1. BaPbRu2O6 (space group P4/nbm): DFT-PBEsol cell volume (Z = 2) 247.0 Å³
2. WAs2 (space group C2/m): DFT-HSE06 volume of the conventional unit cell (Z = 4) 193.0 Å³
3. Sr3Lu2O5Te (space group P4/mmm): DFT-HSE06 cell volume 209.0 Å³, number of formula units Z 1, volume per atom 19.00 Å³
4. PdTe2 (space group P-3m1): SevenNet-0 (machine-learned potential) conventional cell volume (3 atoms) 76.92 Å³, volume per atom 25.64 Å³
5. Cd3Mg3S4Se2 (space group C2/m): DFT-r2SCAN conventional cell volume (Z = 2) 478.4 Å³
6. Sr2AuNi2 (space group Immm): BEEF-vdW unit-cell volume 228.4 Å³, number of atoms in the cell 10
7. Li5Ni8Cu3Bi8 (space group R-3m): r²SCAN+rVV10 cell volume (hexagonal axes) 2523 Å³, number of formula units Z 6
8. LiCuMoO4 (space group I-4): r²SCAN+D4 conventional cell volume 183.3 Å³, number of formula units Z 2
9. WNb (space group Fd-3m): rev-vdW-DF2 conventional cell volume 267.6 Å³, number of formula units Z 8
10. Ba2AsCl (space group Pnma): DFT-r2SCAN volume of the unit cell (Z = 4) 584.2 Å³
11. Ba2ZrS4 (space group I4/mmm): DFT-PBE cell volume V (14 atoms) 394.5 Å³, volume per atom 28.18 Å³
12. YZr3Co8 (space group R3m): DFT-r2SCAN cell volume (hexagonal axes, 36 atoms) 513.4 Å³
13. Ti2MoGa2 (space group P4/mbm): DFT-PBEsol volume of the conventional unit cell 154.2 Å³, number of formula units Z 2
14. Cd2Zn3S3Te2 (space group R3m): PET-MAD-S 1.6 (machine-learned potential) volume of the unit cell (hexagonal axes) 758.4 Å³, number of formula units Z 3
15. zinc-blende BeS (space group F-43m): MACE-MPA-0 (a learned potential that was trained on PBE), at its own relaxed structure and not DFT's unit cell volume 114.8 Å³, number of atoms in the cell 8, volume per atom 14.35 Å³
16. Sr4H4I3Br (space group Pmm2): r²SCAN+rVV10 conventional cell volume (12 atoms) 295.2 Å³